DFT results

Crystal; Space group; Functional; Result
MoVS4; P-6m2, No. 187; PBE+D3(BJ); "volume of the unit cell 101.0 Å³; number of atoms in the cell 6"
WRu4; I4/m, No. 87; r2SCAN; "volume of the unit cell 140.9 Å³; number of formula units Z 2"